* RbSe4 (Pbcm, No. 57): r2SCAN+rVV10 volume of the conventional unit cell (Z = 16) 2485 Å³, volume per atom 31.06 Å³
* barium zirconium oxide (Imma, No. 74): rigid-ion Morse (force field) unit cell volume (Z = 4) 295.6 Å³
* beta-plumbous oxide: DFT (r2SCAN) unit-cell volume 164.0 Å³, number of formula units Z 4, volume per atom 20.50 Å³
* Al24ZrGe4TcO48 (P2, No. 3): DFT (r2SCAN) unit cell volume (Z = 1) 788.6 Å³, volume per atom 10.11 Å³
* Sr2TiIrO6 (C2/m, No. 12): hybrid DFT (HSE06) unit cell volume (Z = 2) 238.5 Å³
* Ca3Cu8O11 (Ama2, No. 40): r2SCAN+U+rVV10 unit cell volume 1006 Å³, number of atoms in the cell 88, volume per atom 11.43 Å³
* HfAuAl (F-43m, No. 216): DFT (r2SCAN) unit cell volume (12 atoms) 244.1 Å³, volume per atom 20.34 Å³
* Ca4EuO5 (I4/m, No. 87): DFT (r2SCAN) unit cell volume (Z = 2) 286.8 Å³, volume per atom 14.34 Å³
* fcc metallic silver: DFT-LDA conventional cell volume 64.11 Å³, number of atoms in the cell 4
* Th2NiC2 (I4/mmm, No. 139): DFT (r2SCAN) unit cell volume (Z = 2) 174.7 Å³, volume per atom 17.47 Å³
* Sc2Rh4ZnPb (R-3m, No. 166): DFT (PBEsol) unit-cell volume (hexagonal axes, 24 atoms) 374.8 Å³
* Zr8FeNi3 (P422, No. 89): hybrid DFT (HSE06) cell volume (Z = 1) 221.0 Å³